First-principles data

Crystal, Symmetry, Theory, Result
hexagonal BiI, P63/mmc, r²SCAN+rVV10, cell volume (4 atoms) 184.7 Å³
Ca2Pt3Sn, R-3m, SevenNet-l3i5 (machine-learned potential), "unit cell volume (hexagonal axes, Z = 3) 367.7 Å³"
cubic RhVSb, F-43m, optPBE-vdW, cell volume (Z = 4) 226.5 Å³
rhombohedral In5PAs2Sb2, R3m, r²SCAN, "volume of the unit cell (hexagonal axes, 30 atoms) 916.4 Å³"
trigonal Ga5AlAs6, P31m, PET-MAD-S 1.6 (machine-learned potential), volume of the unit cell (Z = 1) 274.2 Å³
MgHfZn2, Fm-3m, PBEsol, unit cell volume (16 atoms) 269.7 Å³
Mn8CoNiO10, P1, PBE+U, cell volume (Z = 1) 273.8 Å³
tetragonal NiCoTi2, P4/mmm, r²SCAN, cell volume 53.44 Å³; number of formula units Z 1
orthorhombic BiCa2I, Imma, PBEsol, unit cell volume 1078 Å³; number of atoms in the cell 32; volume per atom 33.68 Å³
cubic Hf3MgO4, Pm-3m, HISS, conventional cell volume 91.10 Å³; number of formula units Z 1
Ti2O3, C2/c, r²SCAN+U, unit cell volume 217.4 Å³; number of formula units Z 4
tetragonal AgIrLa2, P4/mmm, r²SCAN+D3(BJ)+SOC, unit-cell volume (Z = 1) 97.66 Å³; volume per atom 24.41 Å³
Ca2CdO3, C2/c, HSE06, unit cell volume 326.2 Å³; number of formula units Z 4
cubic Cu2Co, Fm-3m, PBEsol, unit-cell volume (Z = 4) 160.4 Å³; volume per atom 13.37 Å³
cubic HgSe2, Fm-3m, rSCAN, unit cell volume (Z = 4) 307.2 Å³
ScPd2Pb, Fm-3m, r²SCAN+rVV10, cell volume V (Z = 4) 288.3 Å³; volume per atom 18.02 Å³
rhombohedral Sn3BiLiTe5, R3m, r²SCAN+rVV10, "volume of the unit cell (hexagonal axes, 30 atoms) 937.5 Å³"
trigonal GaIn2La3, P-3m1, MACE-MPA-0 (machine-learned potential), conventional cell volume (6 atoms) 177.5 Å³
C15 V2Ta, -, vdW-DF-cx, unit cell volume 351.4 Å³; number of formula units Z 8
monoclinic LiNa7S4, Pm, PBEsol, unit-cell volume 240.3 Å³; number of atoms in the cell 12; volume per atom 20.03 Å³
orthorhombic SnC2N4, Pbcn, r²SCAN+rVV10, cell volume 393.7 Å³; number of atoms in the cell 28
rhombohedral Ga2Cs2SO3, R-3m, SevenNet-0 (machine-learned potential), unit-cell volume (hexagonal axes) 543.5 Å³; number of formula units Z 3
perovskite WLaN3, -, r²SCANh, "conventional cell volume (hexagonal axes, Z = 6) 387.3 Å³"
cubic V2CuS4, Fd-3m, r²SCAN, volume of the conventional unit cell (Z = 8) 957.6 Å³
hexagonal Ru4GeSn, P-6m2, PBEsol, unit cell volume 88.14 Å³; number of formula units Z 1; volume per atom 14.69 Å³
hexagonal Cu3Mo, P63/mmc, PBEsol, conventional cell volume 99.89 Å³; number of atoms in the cell 8
Na2NbO3F, I4mm, PBEsol, unit-cell volume (14 atoms) 185.8 Å³
marcasite-type OsAs2, -, LDA, cell volume (Z = 2) 100.2 Å³; volume per atom 16.70 Å³
triclinic Nb12MnBi3O36, P1, HSEsol, volume of the conventional unit cell 651.6 Å³; number of formula units Z 1
hexagonal Mn3NbHf2, P63/mmc, r²SCAN, unit cell volume (Z = 2) 201.5 Å³
Ba3S4I2, C2/c, r²SCAN+rVV10, unit cell volume 1186 Å³; number of formula units Z 4; volume per atom 32.94 Å³
orthorhombic Zn3CdS3Te, Imm2, PBEsol, conventional cell volume 723.8 Å³; number of atoms in the cell 32